First-principles data

Within r2SCAN+U+rVV10, orthorhombic Cr(NH3)F3 [Aem2] is found to have a calculated VBM–CBM gap of 3.4 eV.

In2SbGaAlAs5 [Cm] was studied in B3LYP, where its calculated VBM–CBM gap equals 1.0 eV.

SrErInBr6 [P-31c] was studied in r2SCAN+rVV10, where its nearest-neighbour bond length d(Er–Br) equals 2.77 Å, its nearest-neighbour bond length d(Sr–Br) equals 3.03 Å and its nearest-neighbour bond length d(In–Br) equals 3.25 Å.

cubic Th2C [Fd-3m] was studied in r2SCAN, where its mass per unit volume equals 10.51 g/cm³, its energy above the convex hull of competing phases equals 52 meV/atom, its cohesive energy per atom equals 6.74 eV per atom and its density of states at the Fermi energy equals 0.84 per eV per atom.

Within r2SCAN, trigonal ordered Cd0.625Hg0.375S [P3m1] is found to have a lattice parameter a of 4.181 Å and a unit-cell parameter c of 27.20 Å.

monoclinic Ni2Pd3 [C2/c] was studied in r2SCAN, where its shear modulus of elasticity equals 57 GPa.

rhombohedral ordered Mg0.5Cd0.5Se0.5Te0.5 [R3m] (+2% biaxial strain in the (10-10) plane) was studied in PBEsol, where its min. optical phonon freq. at Γ (imag. as negative) equals 39.29 1/cm.

orthorhombic Al4VO7 [Cmcm] was studied in r2SCAN+U, where its average spin moment m_s per V site including the moments it induces equals 3 μ_B.

Within r2SCAN+rVV10 with HSE06 band edges, a barium self-interstitial in rhombohedral ordered BaSe0.5S0.5 [R-3m] (remark: further charges may be stable) is found to have a charge-state transition level (+1/+2) referenced to the VBM of 2.70 eV and a charge-state transition level (+1/+2) under the CBM of 0.20 eV.

Within r2SCAN, tetragonal BaPtSn2Si [I4mm] is found to have a ⟨ε_2^inter⟩ (800–2500 nm) of 30.

CaNiGa [P4/nmm] was studied in r2SCAN, where its bulk elastic modulus equals 53 GPa.

Within r2SCAN+U, monoclinic NaNi(SO4)F [C2/c] is found to have a nearest-neighbour bond length d(S–O) of 1.48 Å, a nearest-neighbour bond length d(Ni–F) of 1.92 Å and a nearest-neighbour bond length d(Na–F) of 2.13 Å.

hexagonal SmAuGe [P63mc] was studied in r2SCAN, where its partial DOS of Sm 5d states at E_F per eV and Sm atom equals 0.42, its partial DOS of Au 5d states at E_F per eV and Au atom equals 0.032, its partial DOS of Ge 4s states at E_F per eV and Ge atom equals 0.008 and its partial DOS of Ge 4p states at E_F per eV and Ge atom equals 0.090.

Within HSE06, tetragonal LiEuBr4 [I41/a] is found to have a calculated smallest valence-to-conduction band separation at the same k-point of 0.63 eV.

orthorhombic lead(II) oxide (at 300 K) was studied in r2SCAN+rVV10, where its cubic anharmonicity of the forces at classical thermal amplitudes as a percentage of the harmonic term equals 18, its 100 × τ_4ph⁻¹/τ_total⁻¹ for heat-carrying modes equals 10 and its coherence contribution to lattice thermal conductivity in percent equals 7.

GdBi3Cr4O12 [Pm] was studied in r2SCAN+U, where its V_zz(Gd) equals -11.5 ×10²¹ V/m², its η of the EFG at Gd equals 0.46, its modulus of the gadolinium nuclear quadrupole coupling e²Qq/h equals 352 MHz and its highest Gd NQR frequency equals 182 MHz.

half-Heusler HoNiSb was studied in r2SCAN (remark: 4f levels left out), where its band-gap shift per unit pressure equals 5.6 meV/GPa, its calculated dE_g/d ln V equals -0.57 eV, its calculated hydrostatic deformation potential of the lowest direct gap (dE/d ln V) equals -1.74 eV and its bulk modulus of elasticity equals 102 GPa.

Within r2SCAN+rVV10, orthorhombic RbHPo [Amm2] is found to have an interband part of Im ε(ω) at a photon energy of 0.5 eV of 0.00, an interband part of Im ε(ω) at a photon energy of 0.75 eV of 0.01, an interband part of Im ε(ω) at a photon energy of 1 eV of 0.09, an interband part of Im ε(ω) at a photon energy of 1.25 eV of 0.10, an interband part of Im ε(ω) at a photon energy of 1.5 eV of 0.07 and an interband part of Im ε(ω) at a photon energy of 2 eV of 0.04.

Within r2SCAN, monoclinic K2TeClF5 [P21/c] is found to have a calculated direct gap E_g,dir with spin-orbit coupling included of 5.09 eV.

monoclinic Rb2YScTe4 [P2/m] was studied in r2SCAN+rVV10 shifted to the HSE06 gap, where its calculated blueshift of the absorption onset from the bandgap equals 0.60 eV, its E_onset (direct absorption, α = 10/μm) equals 2.57 eV, its direct absorption coefficient at 589 nm equals 0.40 per μm and its maximum theoretical PV efficiency for a 0.5-micrometer-thick absorber (direct absorption only) equals 14.1 %.

orthorhombic bismuth indate (BiInO3) [Pnma] was studied in r2SCAN, where its nearest-neighbour bond length d(In–O) equals 2.18 Å and its nearest-neighbour bond length d(Bi–O) equals 2.19 Å.

trigonal Ti3Ni2Cu [P-3m1] was studied in MACE-MPA-0 (machine-learned potential), where its bulk elastic modulus equals 136 GPa.

body-centered tetragonal In(101) grown on monoclinic Nb2O5(100) was studied in r2SCAN+rVV10, where its closest atomic contact across the interface equals 2.30 Å and its dipole potential step across the interface equals -0.96 eV.

Within MACE-MPA-0+D3(BJ) (machine-learned potential), monoclinic SnPtS3Se [Cm] (remark: without LO-TO splitting) is found to have an ω_max(Γ) of 333 1/cm.

Within Boltzmann transport with scattering in proportion to the density of states (r2SCAN's bands fitted to HSE06's, with spin-orbit coupling), Al2SiTe [I-42d] (temperature: 900, bands: hse06, doping: 19) is found to have a thermoelectric power for 10¹⁹ electrons/cm³ at 900 K in the DOS scattering model of -372 μV/K and a thermopower at 900 K for 10¹⁹ cm⁻³ hole doping with a scattering rate proportional to the density of states of 345 μV/K.

trigonal Fe5Sn [P-3m1] was studied in r2SCAN+rVV10, where its shear modulus of elasticity equals 58 GPa and its modulus of elasticity in tension equals 155 GPa.

Within r2SCAN, Ta3Sn [Pm-3n] (+3% uniaxial strain along [111]) is found to have a DOS within ~0.2 eV of E_F of 0.988 states/eV per atom, a strain energy per atom of 3.821 meV/atom and an axial stress under uniaxial loading (tensile positive) of 2.362 GPa.

Within r2SCAN, a (110)-oriented surface of orthorhombic Sr7Pb3N2 [Pmna] is found to have a vacuum work function of 2.5 eV.

Cr3Pt12Al [P4/mmm] was studied in r2SCAN, where its bulk elastic modulus equals 240 GPa.

Within r2SCAN, monoclinic La4NiIn [C2/c] is found to have a V_zz(Ni) of 8.46 ×10²¹ V/m², a η of the EFG at Ni of 0.67, a modulus of the nickel nuclear quadrupole coupling e²Qq/h of 33.1 MHz, a highest Ni NQR frequency of 17.8 MHz, a V_zz(In) of 7.42 ×10²¹ V/m² and a η of the EFG at In of 0.82.

Electrons in orthorhombic NH4CsF2 [Pnma] was studied in HSE06+SOC, where its largest ratio of power factor to scattering time at 300 K equals 2.9 ×10¹⁰ W/(m K² s), its largest ratio of power factor to scattering time at 600 K equals 8.5 ×10¹⁰ W/(m K² s) and its largest ratio of power factor to scattering time at 900 K equals 15 ×10¹⁰ W/(m K² s).

Within r2SCAN, sulfur replacing oxygen adjacent to the nitrogen interstitial in monoclinic hafnium oxide [P21/c] (remark: S_O–N_i(+3) can rearrange into a lower defect; S_O–N_i(+1) can rearrange into a lower defect; S_O–N_i can rearrange into a lower defect; a level of S_O–N_i may be missing) is found to have a charge-state transition level (+1/+3) referenced to the VBM of 1.06 eV.